DFT (PBEsol) gives TiMoCo₂ (Cmmm) a DOS within ~0.2 eV of E_F of 1.057 states/eV per atom, a mean Fermi velocity ⟨v_F⟩ of 3.414 10⁵ m/s, an isotropic shear modulus μ (Hill approximation) of 68.46 GPa, an isotropic Young's modulus in the Voigt–Reuss–Hill (VRH) scheme of 187.2 GPa, a directionally averaged bare plasma frequency of 5.583 eV and a ⟨ρλ⟩ (orientational average) of 6.309 10⁻¹⁶ Ω m².
r2SCAN+rVV10 gives In2SnBi (P4mm) a D(E_F) with spin-orbit interaction of 0.48 per eV per atom.
r2SCAN+U shifted to the HSE06 gap predicts that FeSeO4 (Pmn21) has an E_onset (direct absorption, α = 1/μm) of 3.68 eV, a calculated absorption onset relative to the band gap of 0.91 eV, an E_onset (direct absorption, α = 10/μm) of 5.40 eV, a coefficient of direct absorption for 589 nm light of 0.00 per μm and an ideal solar conversion efficiency of a 0.5 micron thick PV cell without phonon-assisted absorption of 2.1 %.
MACE-MPA-0 (machine-learned potential) predicts that CaMg₂Au₂ (I4/mmm) has a formation energy from the elements of -0.62 eV per atom.